First-principles data

* K2SrCeSe4 [P2/m], at 600 K: r2SCAN+rVV10 median group velocity of heat-carrying phonons along the direction of lowest thermal conductivity 0.98 km s⁻¹, κ-weighted median phonon lifetime for transport along the least conductive direction 5.4 ps